Computed values

YMoB4 (space group Pbam), at 600 K by r²SCAN => frequency ω at which the normalized cumulative κ_L reaches 50% 113 cm^-1, frequency ω at which the normalized cumulative κ_L reaches 90% 177 cm^-1
Mn3Pd5 (space group Cmmm, no. 65), for T = 300 K by r²SCAN => frequency ω at which the normalized cumulative κ_L reaches 50% 75 cm^-1, frequency ω at which the normalized cumulative κ_L reaches 90% 145 cm^-1
Th3As4 (space group I-43d), at 300 K by r2SCAN+rVV10 => frequency ω at which the normalized cumulative κ_L reaches 50% 53 cm^-1, frequency ω at which the normalized cumulative κ_L reaches 90% 106 cm^-1
KGaPH (space group P3m1), at 600 K by r²SCAN => frequency ω at which the normalized cumulative κ_L reaches 50% 67 cm^-1, frequency ω at which the normalized cumulative κ_L reaches 90% 135 cm^-1
CaLa2Se4 (space group I-42d, no. 122), for T = 300 K by r2SCAN+rVV10 => frequency ω at which the normalized cumulative κ_L reaches 50% 46 cm^-1, frequency ω at which the normalized cumulative κ_L reaches 90% 134 cm^-1
CrN2 (space group P-6m2), at 300 K by r²SCAN => frequency ω at which the normalized cumulative κ_L reaches 50% 210 cm^-1, frequency ω at which the normalized cumulative κ_L reaches 90% 374 cm^-1
TlCuZrSe3 (space group Cmcm, no. 63), for T = 300 K by r²SCAN => frequency ω at which the normalized cumulative κ_L reaches 50% 69 cm^-1, frequency ω at which the normalized cumulative κ_L reaches 90% 148 cm^-1
Mn2TiO6 (space group P-31m, no. 162), for T = 600 K by r2SCAN+U => frequency ω at which the normalized cumulative κ_L reaches 50% 121 cm^-1, frequency ω at which the normalized cumulative κ_L reaches 90% 332 cm^-1
Ba2PtHfO6 (space group Fm-3m, no. 225), for T = 300 K by r²SCAN => frequency ω at which the normalized cumulative κ_L reaches 50% 77 cm^-1, frequency ω at which the normalized cumulative κ_L reaches 90% 214 cm^-1
KV5Se8 (space group Cm), at 600 K by r²SCAN => frequency ω at which the normalized cumulative κ_L reaches 50% 40 cm^-1, frequency ω at which the normalized cumulative κ_L reaches 90% 103 cm^-1
GdCuO2 (space group P63/mmc, no. 194), for T = 600 K by r²SCAN => frequency ω at which the normalized cumulative κ_L reaches 50% 43 cm^-1, frequency ω at which the normalized cumulative κ_L reaches 90% 124 cm^-1
Nb4AlC3 MAX phase, for T = 600 K by r²SCAN => frequency ω at which the normalized cumulative κ_L reaches 50% 175 cm^-1, frequency ω at which the normalized cumulative κ_L reaches 90% 232 cm^-1
HoAgTe2 (space group P-421m, no. 113), for T = 300 K by r2SCAN+rVV10 => frequency ω at which the normalized cumulative κ_L reaches 50% 23 cm^-1, frequency ω at which the normalized cumulative κ_L reaches 90% 73 cm^-1
SrCaZnAs2 (space group Cmc21, no. 36), for T = 300 K by r2SCAN+rVV10 => frequency ω at which the normalized cumulative κ_L reaches 50% 49 cm^-1, frequency ω at which the normalized cumulative κ_L reaches 90% 136 cm^-1
Yb2O2(CN2) (space group P-3m1, no. 164), for T = 300 K by r²SCAN => frequency ω at which the normalized cumulative κ_L reaches 50% 72 cm^-1, frequency ω at which the normalized cumulative κ_L reaches 90% 157 cm^-1
PrInO3 (space group Pnma), at 600 K by r²SCAN => frequency ω at which the normalized cumulative κ_L reaches 50% 56 cm^-1, frequency ω at which the normalized cumulative κ_L reaches 90% 301 cm^-1
Ca2Bi (space group I4/mmm, no. 139), for T = 300 K by r2SCAN+rVV10 => frequency ω at which the normalized cumulative κ_L reaches 50% 36 cm^-1, frequency ω at which the normalized cumulative κ_L reaches 90% 171 cm^-1
BaRuSbO6 (space group P312), at 600 K by r²SCAN => frequency ω at which the normalized cumulative κ_L reaches 50% 66 cm^-1, frequency ω at which the normalized cumulative κ_L reaches 90% 266 cm^-1
Ba2CaCr2O6 (space group I4/mmm, no. 139), for T = 600 K by r2SCAN+U => frequency ω at which the normalized cumulative κ_L reaches 50% 70 cm^-1, frequency ω at which the normalized cumulative κ_L reaches 90% 312 cm^-1
L12 TiRh3, for T = 300 K by r²SCAN => frequency ω at which the normalized cumulative κ_L reaches 50% 133 cm^-1, frequency ω at which the normalized cumulative κ_L reaches 90% 184 cm^-1
Mo2Ga2C (space group P63/mmc, no. 194), for T = 300 K by r²SCAN => frequency ω at which the normalized cumulative κ_L reaches 50% 74 cm^-1, frequency ω at which the normalized cumulative κ_L reaches 90% 205 cm^-1
CsHoZnSe3 (space group Cmcm, no. 63), for T = 300 K by r2SCAN+rVV10 => frequency ω at which the normalized cumulative κ_L reaches 50% 39 cm^-1, frequency ω at which the normalized cumulative κ_L reaches 90% 102 cm^-1
spinel Cu2GeO4, for T = 600 K by r²SCAN => frequency ω at which the normalized cumulative κ_L reaches 50% 81 cm^-1, frequency ω at which the normalized cumulative κ_L reaches 90% 208 cm^-1
CaCrO(AsO4) (space group C2/c, no. 15), for T = 600 K by r2SCAN+U => frequency ω at which the normalized cumulative κ_L reaches 50% 77 cm^-1, frequency ω at which the normalized cumulative κ_L reaches 90% 417 cm^-1